Within r²SCAN, orthorhombic ordered Mg1.5Zn1.5In4 [Immm] is found to have an optical absorption per unit volume of a small spherical particle in water between 400 and 700 nm of 6.0 μm²/μm³ and an optical absorption per unit volume of a small spherical particle in water between 700 and 1350 nm of 1.5 μm²/μm³.
Within GGA-PBEsol, tetragonal Na2HgSe2 [I4/mmm] (biaxially strained by -0.8% in the (001) plane) is found to have a total (electronic + ionic) dielectric constant of 7.7.
Within HSE, CoTe2O5 [Pbcn] is found to have a highest Co on-site moment magnitude within atom-centered spheres of 2.65 Bohr magnetons.
Within evGW0@r²SCAN, ScHfTaO6 [P42nm] (+4.5% uniaxial strain along [100], other dimensions held) is found to have a calculated minimum direct energy gap of 5.394 eV.
monoclinic Ni2IrSn4 [C2/m] was studied in r²SCAN, where its shortest Ir–Sn distance equals 2.62 Å and its shortest Ni–Sn distance equals 2.65 Å.
Within r²SCAN+U, SrCrVO5 [C2/c] is found to have a F_vib(50 K) of 70 meV/atom, a F_vib(100 K) of 69 meV/atom, a F_vib(200 K) of 60 meV/atom, a F_vib(298 K) of 43 meV/atom, a F_vib(600 K) of -42 meV/atom and a F_vib(1000 K) of -209 meV/atom.
monoclinic Cr2TiTe4 [C2/m] was studied in r²SCAN+rVV10, where its DOS at the Fermi level (SOC included) equals 0.18 per eV per atom.
Within r²SCAN+rVV10, monoclinic Ca3Y2UAs6 [C2/m] is found to have an electric field gradient V_zz at Y of 1.06 ×10²¹ V/m² and a quadrupole asymmetry parameter for yttrium of 0.01.
trigonal Ta3ZrW2C3 [P3m1] was studied in r²SCAN+rVV10, where its V/N equals 13.7 Å^3/atom.
Within r²SCAN, a neutral S-site vacancy (next to 2 Ti and 1 Zr) in a sheet of Zr2TiS6 (27-atom host supercell) is found to have a total spin magnetic moment of the cell of 2 Bohr magnetons and a highest spin magnetic moment among all atomic sites of 0.601 Bohr magnetons.
TlUO3Cl [P21/m] was studied in r²SCAN+rVV10, where its E_f equals -2.55 eV/atom.
Electron carriers in monoclinic LaTiNbO6 [C2] was studied in HSE06 + spin-orbit coupling, where its Seebeck coefficient (1e+18 cm⁻³ doping, 600 K) equals -790 μV K⁻¹, its Seebeck coefficient (1e+19 cm⁻³ doping, 600 K) equals -592 μV K⁻¹, its Seebeck coefficient (1e+20 cm⁻³ doping, 600 K) equals -394 μV K⁻¹ and its Seebeck coefficient (1e+21 cm⁻³ doping, 600 K) equals -200 μV K⁻¹.
Within r²SCAN, hexagonal Zr9Mo4Rh [P63/mmc] is found to have a product of resistivity and electron mean free path along the least favourable axis of 25.8 ×10⁻¹⁶ Ω m².
orthorhombic Ba2Au5Ga3 [Ibam] was studied in r²SCAN, where its V/N equals 23.2 Å^3/atom.
Within r²SCAN, orthorhombic PdSn3 [Cmce] is found to have a free-carrier plasma energy without interband screening of 4.46 eV, a minimum Drude plasma frequency over polarization directions of 4.32 eV, a lowest plasmon frequency of 14.13 eV, a negative of the ratio of the real to the imaginary part of the permittivity at 633 nm of 0.41, an absorptance averaged over the solar spectrum in the opaque limit of 29 % and a luminous transmittance of a 10 nm thick film of 12 %.
Within HSE, a random alloy of Ga0.65Sc0.35TaO4 [P2/c] is found to have a calculated SOC-corrected band gap of 5.20 eV, a calculated minimum direct band gap of 5.50 eV and a calculated band gap bowing parameter of 1.04 eV.